DFT results

Compound	Space group	System	Functional	Remark	Result
Sc$_6$TaO$_{12}$	R$\bar{3}$, no. 148	-	DFT-r2SCAN	-	heat capacity at constant volume (50 K) 44 J/(mol K); heat capacity at constant volume (100 K) 139 J/(mol K); heat capacity at constant volume (200 K) 294 J/(mol K); heat capacity at constant volume (298 K) 370 J/(mol K); heat capacity at constant volume (600 K) 443 J/(mol K); heat capacity at constant volume (1000 K) 462 J/(mol K)
TiIr$_3$	R$\bar{3}$m, no. 166	-	PET-OMAD-S (machine-learned potential)	-	mean coefficient of linear thermal expansion at room temperature 7.900 ppm/K; Gruneisen gamma at room temperature 2.509; molar heat capacity at constant pressure and 300 K 96.20 J/(mol K); entropy at 298.15 K 132.08 J/(mol K)
ScRu$_2$Bi	Fm$\bar{3}$m, no. 225	(110) surface, 9.1 Å slab	PBEsol+DMFT	-	Sommerfeld constant 6.312 mJ/(mol K²)
K$_3$Cu$_2$MgF$_9$	P4/mmm, no. 123	-	DFT-r2SCAN	-	E$_{hull}$ 18 meV per atom; crystal binding energy relative to isolated atoms 4.10 eV/atom; N(E$_F$) 0.11 per eV per atom; bare Sommerfeld coefficient 3.8 mJ/(mol K²); volumetric mass density 3.80 g/cc
TlPO$_4$ (thallium(III) phosphate)	Cmcm, no. 63	-	DFT-r2SCAN	-	heat capacity at constant volume (50 K) 23.4 J/(mol K); heat capacity at constant volume (100 K) 49.2 J/(mol K); heat capacity at constant volume (200 K) 82.2 J/(mol K); heat capacity at constant volume (298 K) 102.6 J/(mol K); heat capacity at constant volume (600 K) 131.4 J/(mol K); heat capacity at constant volume (1000 K) 142.2 J/(mol K)
Pt2AuTe3	P-3m1	-	DFT-r2SCAN	-	E$_{hull}$ 64 meV per atom; crystal binding energy relative to isolated atoms 3.89 eV/atom; N(E$_F$) 0.36 per eV per atom; bare Sommerfeld coefficient 5.04 mJ/(mol K²); volumetric mass density 11.33 g/cc; ΔH$_f$ (incl. SOC) -0.255 eV/atom
Mg$_5$Pd	P$\bar{6}$2m, no. 189	-	DFT-r2SCAN	-	E$_{hull}$ 61 meV per atom; crystal binding energy relative to isolated atoms 2.34 eV/atom; N(E$_F$) 0.36 per eV per atom; bare Sommerfeld coefficient 5.10 mJ/(mol K²); volumetric mass density 3.25 g/cc
SrPdP	I4$_1$md, no. 109	-	DFT-r2SCAN	-	E$_{hull}$ 13 meV per atom; crystal binding energy relative to isolated atoms 4.20 eV/atom; N(E$_F$) 0.40 per eV per atom; bare Sommerfeld coefficient 2.85 mJ/(mol K²); volumetric mass density 5.75 g/cc
AgOF	P$\bar{1}$, no. 2	-	DFT-r2SCAN	-	heat capacity at constant volume (50 K) 29.7 J/(mol K); heat capacity at constant volume (100 K) 49.5 J/(mol K); heat capacity at constant volume (200 K) 63.3 J/(mol K); heat capacity at constant volume (298 K) 67.5 J/(mol K); heat capacity at constant volume (600 K) 71.4 J/(mol K); heat capacity at constant volume (1000 K) 73.5 J/(mol K)
Ti$_4$ZnBi$_2$	I4/mcm, no. 140	-	DFT-r2SCAN	-	E$_{hull}$ 0.0 meV per atom; crystal binding energy relative to isolated atoms 3.81 eV/atom; N(E$_F$) 0.62 per eV per atom; bare Sommerfeld coefficient 10.29 mJ/(mol K²); volumetric mass density 7.92 g/cc; ΔH$_f$ (incl. SOC) -0.245 eV/atom
ZrMnAs	P$\bar{6}$2m, no. 189	-	DFT-r2SCAN	-	E$_{hull}$ 26 meV per atom; crystal binding energy relative to isolated atoms 4.79 eV/atom; N(E$_F$) 0.50 per eV per atom; bare Sommerfeld coefficient 3.57 mJ/(mol K²); volumetric mass density 7.32 g/cc
AuSn$_4$ with 3 of 16 Sn atoms replaced by Zn	-	-	DFT-r2SCAN	it fails the test of stability	relative volume of formation 3.50 %; Δ$_f$H -0.0642 eV/atom; formation energy relative to competing phases 0.049 eV/atom
LaCoAl$_4$	Cmcm, no. 63	-	PBEsol+DMFT	-	Sommerfeld constant 6.180 mJ/(mol K²)
NiAgCu$_3$	R3m, no. 160	-	PBEsol+DMFT	-	Sommerfeld constant 9.710 mJ/(mol K²)
Ni$_2$AgSn$_4$	R$\bar{3}$m, no. 166	-	PBEsol+DMFT	-	Sommerfeld constant 6.839 mJ/(mol K²)
Co$_2$InS$_2$	I4/mmm, no. 139	-	PBEsol+DMFT	-	Sommerfeld constant 28.280 mJ/(mol K²)
SrNiP	Cmce, no. 64	-	DFT-r2SCAN	-	E$_{hull}$ 0.0 meV per atom; crystal binding energy relative to isolated atoms 4.28 eV/atom; N(E$_F$) 0.09 per eV per atom; bare Sommerfeld coefficient 0.63 mJ/(mol K²); volumetric mass density 4.80 g/cc
ZrAgZn$_2$	Fm$\bar{3}$m, no. 225	-	DFT-r2SCAN	-	E$_{hull}$ 103 meV per atom; crystal binding energy relative to isolated atoms 3.05 eV/atom; N(E$_F$) 0.43 per eV per atom; bare Sommerfeld coefficient 4.00 mJ/(mol K²); volumetric mass density 8.25 g/cc
Li$_4$BiRhO$_6$	C2, no. 5	-	DFT-r2SCAN	-	heat capacity at constant volume (50 K) 25 J/(mol K); heat capacity at constant volume (100 K) 84 J/(mol K); heat capacity at constant volume (200 K) 186 J/(mol K); heat capacity at constant volume (298 K) 236 J/(mol K); heat capacity at constant volume (600 K) 281 J/(mol K); heat capacity at constant volume (1000 K) 293 J/(mol K)
Rb$_2$Np$_2$Se$_5$	Cmce, no. 64	-	r2SCAN+rVV10	-	E$_{hull}$ 49 meV per atom; crystal binding energy relative to isolated atoms 4.35 eV/atom; N(E$_F$) 0.18 per eV per atom; bare Sommerfeld coefficient 3.87 mJ/(mol K²); volumetric mass density 6.61 g/cc; ΔH$_f$ (incl. SOC) -1.563 eV/atom
SrCu3Zn	Imma	-	DFT-r2SCAN	-	E$_{hull}$ 52 meV per atom; crystal binding energy relative to isolated atoms 3.07 eV/atom; N(E$_F$) 0.45 per eV per atom; bare Sommerfeld coefficient 5.30 mJ/(mol K²); volumetric mass density 6.05 g/cc
Hf4Zn3Al	Pmm2	-	DFT-r2SCAN	-	E$_{hull}$ 29 meV per atom; crystal binding energy relative to isolated atoms 4.46 eV/atom; N(E$_F$) 0.65 per eV per atom; bare Sommerfeld coefficient 12.24 mJ/(mol K²); volumetric mass density 10.62 g/cc; ΔH$_f$ (incl. SOC) -0.282 eV/atom
ordered Mg$_{1.5}$Zn$_{0.5}$Pd	P4/mmm, no. 123	-	DFT-r2SCAN	-	E$_{hull}$ 30 meV per atom; crystal binding energy relative to isolated atoms 2.99 eV/atom; N(E$_F$) 0.33 per eV per atom; bare Sommerfeld coefficient 2.31 mJ/(mol K²); volumetric mass density 6.00 g/cc
K$_4$GeSe$_4$	Pnma, no. 62	-	a learned potential, harmonic, at constant volume, without any electrons' part, on a structure that the potential relaxed and DFT didn't	-	MLIP harmonic C$_V$(298 K) 216.0 J/(mol K)
amorphous Hf-Sc-Zr-Al-O (cation ratio Hf:Sc:Zr:Al = 36:26:23:15)	-	-	r2SCAN+rVV10	a learned potential made the glass	vibrational entropy at room temperature 2.20 k_B per atom; E$_{ZPE}$ 71.1 meV per atom
YZnSi	P6$_3$/mmc, no. 194	-	DFT-r2SCAN	-	E$_{hull}$ 8 meV per atom; crystal binding energy relative to isolated atoms 4.14 eV/atom; N(E$_F$) 0.44 per eV per atom; bare Sommerfeld coefficient 3.12 mJ/(mol K²); volumetric mass density 5.17 g/cc
La$_2$NiCuSi$_4$	Amm2, no. 38	biaxially strained by -2.4% in the (001) plane	PBEsol+DMFT	-	Sommerfeld constant 5.056 mJ/(mol K²)
Ta$_2$V$_{11}$	R$\bar{3}$m, no. 166	-	DFT-r2SCAN	-	E$_{hull}$ 63 meV per atom; crystal binding energy relative to isolated atoms 5.18 eV/atom; N(E$_F$) 0.85 per eV per atom; bare Sommerfeld coefficient 26.1 mJ/(mol K²); volumetric mass density 8.12 g/cc; ΔH$_f$ (incl. SOC) -0.002 eV/atom
Y$_2$IrAu$_3$Al$_4$	P$\bar{4}$m2, no. 115	-	DFT-r2SCAN	-	E$_{hull}$ 69 meV per atom; crystal binding energy relative to isolated atoms 4.81 eV/atom; N(E$_F$) 0.48 per eV per atom; bare Sommerfeld coefficient 11.3 mJ/(mol K²); volumetric mass density 9.39 g/cc; ΔH$_f$ (incl. SOC) -0.843 eV/atom
Ti$_3$Ga$_5$	Pmmm, no. 47	-	DFT-r2SCAN	-	E$_{hull}$ 19 meV per atom; crystal binding energy relative to isolated atoms 4.01 eV/atom; N(E$_F$) 0.45 per eV per atom; bare Sommerfeld coefficient 8.56 mJ/(mol K²); volumetric mass density 6.61 g/cc
Ba$_4$Hg$_3$Tl	I4/mmm, no. 139	-	DFT-r2SCAN	-	E$_{hull}$ 1 meV per atom; crystal binding energy relative to isolated atoms 2.03 eV/atom; N(E$_F$) 0.70 per eV per atom; bare Sommerfeld coefficient 13.20 mJ/(mol K²); volumetric mass density 7.65 g/cc; ΔH$_f$ (incl. SOC) -0.631 eV/atom
SrNi$_2$In$_9$	P6/mmm, no. 191	-	DFT-r2SCAN	-	E$_{hull}$ 46 meV per atom; crystal binding energy relative to isolated atoms 2.95 eV/atom; N(E$_F$) 0.41 per eV per atom; bare Sommerfeld coefficient 11.4 mJ/(mol K²); volumetric mass density 7.24 g/cc